First-principles data

## tetragonal MnIrPt$_2$ in P4/mmm, neutral antisite manganese on the platinum sublattice, 32-site supercell
WC results
density of states within about 0.4 eV of the Fermi level: 0.886 states/eV per atom
spin polarisation near the Fermi level: 5.44 %
net spin moment of the cell: 2.665 μB
largest spin moment on one atom: 3.492 μB

## AlB2-type TiB2 in P6/mmm
vdW-DF-cx results
density of states within about 0.4 eV of the Fermi level: 0.140 states/eV per atom

## FeCoGa in I4mm, neutral Ga-on-Co antisite, 27-atom cell
HSE12s results
density of states within about 0.4 eV of the Fermi level: 0.214 states/eV per atom
spin polarisation near the Fermi level: -19.64 %
net spin moment of the cell: 41.59 μB
largest spin moment on one atom: 3.248 μB

## tetragonal MnCo$_5$Al$_4$ in P4/mmm
PBEsol results
density of states within about 0.4 eV of the Fermi level: 0.556 states/eV per atom
spin polarisation near the Fermi level: 40.33 %
largest spin moment on one atom: 2.638 μB

## kotulskite (PdTe), bismuth at the palladium position, 4.17% Bi-doped
optB86b-vdW results
remark: doubtful
density of states within about 0.4 eV of the Fermi level: 0.498 states/eV per atom

## hexagonal Mg$_3$RuPd$_2$Sn$_3$ in P-62m, germanium at the tin position, site fraction 1/9
PBEsol results
density of states within about 0.4 eV of the Fermi level: 0.423 states/eV per atom

## Ag4Cu5 in Cm
LDA results
density of states within about 0.4 eV of the Fermi level: 0.289 states/eV per atom

## WRh2Ni in Amm2
PBEsol results
remark: doubtful: the average over energy may be far from the value at the Fermi level itself, and can even change the other way
density of states within about 0.4 eV of the Fermi level: 0.724 states/eV per atom